First-principles data

Crystal; Symmetry; Theory; L* value; a* value; CIELAB yellow-blue coordinate b*; Chroma in the CIE L*a*b* colour space
Pt3AuBe2; P4/mmm, No. 123; r²SCAN; 82; 1; 7; 7
La4SnSiTe2; P2/m, No. 10; r2SCAN+rVV10; 66; -1; -1; 2
YZrGa4; Immm, No. 71; r²SCAN; 75; 1; 0.00; 1
Ba4SrAu4; C2/m, No. 12; r²SCAN; 88; -5; 2; 5
VCrMnSi; F-43m, No. 216; r²SCAN; 78; 0.00; -3; 3
La5Ru3Zn2; I213, No. 199; r²SCAN; 80; -1; 0.00; 1
VFe2Ni; P4/mmm, No. 123; r²SCAN; 84; -2; 3; 3
La3Mg2Au2Si4; Immm, No. 71; r²SCAN; 77; -1; 1; 1
CaHfCu4Al2; P-6m2; r²SCAN; 75; 0.00; 0.00; 0.00
TiVGeN; P-3m1, No. 164; r²SCAN; 79; 0.00; 6; 6
CrMnFeAl; R3m, No. 160; r²SCAN; 80; -2; 4; 4
V4CrFe; P4/mmm; r²SCAN; 80; -1; 1; 1
Sc4GaO; Cmcm, No. 63; r²SCAN; 76; 1; 3; 3
WMnPd6; P4/mmm, No. 123; r²SCAN; 84; 0.00; 1; 1
BaMg2AgSi; I4mm; r²SCAN; 80; -5; 2; 5
La2Ag3ZnAl4; P-4m2; r²SCAN; 78; -1; 2; 2
BaNiPtIn2; P4/nmm; r²SCAN; 81; 0.00; 13; 13
Ba2Zn3Al4Sn; P-4m2, No. 115; r²SCAN; 80; 1; -2; 2
Mg8Au2In; Imm2, No. 44; r²SCAN; 91; 0.00; 2; 2
PtAu3Ga2; Cmc21, No. 36; r²SCAN; 84; -1; 2; 3
La3MgN; Pmmm; r2SCAN+rVV10; 79; 0.00; 9; 9
Ti3V2Zn; P4/mmm, No. 123; r²SCAN; 75; 2; -1; 3
CuNiSe2; P-1, No. 2; r²SCAN; 74; -1; 9; 9
Nb2Mn; I4/mmm, No. 139; r²SCAN; 85; -1; 1; 1
Mg2Pt8Sb; P4/mmm, No. 123; r²SCAN; 86; 1; 2; 2
Ti2PdCuGa2; P-6m2, No. 187; r²SCAN; 77; 2; 7; 8
YSc2AgO; P4/mmm, No. 123; r²SCAN; 76; -4; 2; 5
Fr3ZnF6; Fm-3m; r²SCAN; 25; -13; 0.00; 13
CsTl2(CO3)2; P-1; r²SCAN; 36; 2; -1; 3
Ag7Au3Sn; P3m1, No. 156; r²SCAN; 90; -2; 14; 14
Sc2Pd2Ga; Immm, No. 71; r²SCAN; 73; 5; 7; 8
Zr4PtZn3; Pmm2, No. 25; r²SCAN; 75; 1; 7; 7